ScHfN2 in P4/mmm, No. 123, (001) surface, top layer ScN, then HfN and, on the other side, top layer HfN, then ScN by r2SCAN → average surface energy 1.62 J m⁻², azimuthally averaged mean surface stress (tensile > 0) 3.6 N/m
CuGaSeS in Cc, (11-1) surface, ending in S over Ga and, on the other side, ending in Cu over S and Cu by r2SCAN → average surface energy 0.54 J m⁻², azimuthally averaged mean surface stress (tensile > 0) -0.3 N/m
La5Ag4Zn in P4/mmm, No. 123, (100) surface, top layer Ag2Zn (out of Ag4Zn), then 5 La and, on the other side, top layer 2 Ag (out of Ag4Zn), then 5 La by r2SCAN → average surface energy 1.06 J m⁻², azimuthally averaged mean surface stress (tensile > 0) 0.6 N/m
Cd3ZnTe4 in I-42m, No. 121, (110) surface, top layer CdZnTe2, then Te and, on the other side, top layer Te, then 2 Cd by r²SCAN+rVV10 → average surface energy 0.38 J m⁻², azimuthally averaged mean surface stress (tensile > 0) 0.3 N/m